r²SCAN gives a neutral Ti vacancy in NiAs-type TiAs (P63/mmc) (Ti-rich) a unrelaxed formation energy of 2.44 eV and a change of net moment of 0.0 μB.